B2 InRh / r2SCAN meta-GGA / cell volume V (Z = 1) 32.90 Å³
Sc2InAl2N5 (P-1) / N12 / cell volume V 204.6 Å³ / number of formula units Z 2
GaB$_{4}$AsP$_{3}$Sb (P1) / r2SCAN meta-GGA / cell volume V 147.1 Å³ / number of formula units Z 1
CrNb$_{12}$O$_{10}$ (P4/mmm) / r2SCAN meta-GGA / cell volume V 297.6 Å³ / number of atoms in the cell 23
SiSn (P-6m2) / GFN1-xTB (tight binding) / cell volume V (8 atoms) 219.3 Å³
Ti$_{2}$Ir$_{5}$Ge (Pbam) / r2SCAN meta-GGA / cell volume V 229.0 Å³ / number of atoms in the cell 16 / volume per atom 14.31 Å³
thiospinel CuRh$_{2}$S$_{4}$ / optB88-vdW / cell volume V 964.9 Å³ / number of atoms in the cell 56
LaRh$_{2}$GeSi (I4mm) / r2SCAN meta-GGA / cell volume V (10 atoms) 181.5 Å³
HfGe2 (Cmcm) / DFT-LDA / cell volume V 205.5 Å³ / number of atoms in the cell 12 / volume per atom 17.12 Å³
Pb$_{2}$Zn$_{4}$SSe$_{5}$ (P3m1) / r2SCAN meta-GGA / cell volume V 316.6 Å³ / number of formula units Z 1
Ba3NiO4 (Pmmm) / r2SCAN+U / cell volume V (Z = 1) 141.6 Å³
SrPb3Se4 (Pm-3m) / DFT (PBEsol) / cell volume V 230.1 Å³ / number of atoms in the cell 8 / volume per atom 28.76 Å³
Si$_{4}$O$_{5}$(PO$_{4}$)$_{2}$ (P1) / r2SCAN meta-GGA / cell volume V 548.3 Å³ / number of formula units Z 2
Sn2GeSi5 (Cmm2) / GFN1-xTB (tight binding) / cell volume V 377.9 Å³ / number of formula units Z 2 / volume per atom 23.62 Å³
Ba2AlNbO6 (Fm-3m) / DFT (PBEsol) / cell volume V 499.8 Å³ / number of atoms in the cell 40
SrTm$_{2}$UO$_{7}$ (Cmcm) / r2SCAN meta-GGA / cell volume V 631.0 Å³ / number of atoms in the cell 44
AgCu$_{3}$ (C2/m) / EAM (force field) / cell volume V (Z = 2) 107.0 Å³
Li5GeN3 (Imm2) / r2SCAN meta-GGA / cell volume V (18 atoms) 161.8 Å³ / volume per atom 8.990 Å³
Na$_{2}$TaNbO$_{6}$ (R$\bar{3}$) / WC / cell volume V (hexagonal axes) 357.9 Å³ / number of formula units Z 3
ZrSnS$_{2}$Se$_{2}$ (Imm2) / r2SCAN meta-GGA / cell volume V 614.6 Å³ / number of atoms in the cell 24
SnReTeO$_{8}$ (P3m1) / PBE+D3(BJ) / cell volume V (Z = 1) 190.7 Å³
Ga$_{3}$AlN$_{3}$P (P3m1) / DFT (PBEsol) / cell volume V (8 atoms) 105.6 Å³
NaHg$_{2}$InTe$_{4}$ (I$\bar{4}$) / r2SCAN meta-GGA / cell volume V 589.1 Å³ / number of atoms in the cell 16
(NH4)2(Br3)Br (P-42m) / r2SCAN+rVV10 / cell volume V 212.9 Å³ / number of formula units Z 1 / volume per atom 15.21 Å³